{"compound": "Ca2TmTaO6", "space_group": "P21/c", "method": "r2SCAN meta-GGA", "CBM effective mass [mₑ]": 1.10}
{"compound": "ordered Sn₀.₅Ge₀.₅S", "space_group": "P2₁/m", "method": "r2SCAN+rVV10", "C46 [GPa]": 3.7}
{"compound": "La₂Pd₂Bi intermetallic", "space_group": "P4/mbm", "system": "(100) face, top layer La, then Pd", "method": "r2SCAN+rVV10", "direction-averaged surface stress (tensile positive) [N/m]": 0.7}
{"compound": "Ca2ZrTiN4", "space_group": "P2/m", "system": "(31-1) surface, ending in Ca2ZrTiN4 over Ca2ZrTiN4, from the bulk band edges", "method": "HSE06 hybrid DFT", "E_vac − E_CBM [eV]": 2.14}
{"compound": "PdAuIn₂ intermetallic", "space_group": "P-3m1", "method": "r2SCAN meta-GGA", "mean Pd Bader volume [Å^3]": 20.4, "mean Au Bader volume [Å^3]": 24.8, "mean In Bader volume [Å^3]": 19.9}
{"compound": "chalcopyrite CuAlS2", "space_group": "I-42d", "system": "interstitial Al, in the growth that favours it most", "method": "r2SCAN with HSE06 band edges", "E_form (E_F at midgap) [eV]": 4.55}
{"compound": "PbCd₃Se₄ (lead cadmium selenide)", "space_group": "Cm", "method": "vdW-DF3-opt2", "atomic volume [Å3/atom]": 29.2}
{"compound": "YSb₂ (yttrium antimonide)", "space_group": "Cmce", "method": "r2SCAN+rVV10", "number of 4d electrons per yttrium atom in filled states": 2.1, "occupied Y 4d band center relative to the Fermi level [eV]": -2.43, "number of 5s electrons per antimony atom in filled states": 1.6, "occupied Sb 5s band center relative to the Fermi level [eV]": -9.20, "number of 5p electrons per antimony atom in filled states": 3.5, "occupied Sb 5p band center relative to the Fermi level [eV]": -2.61}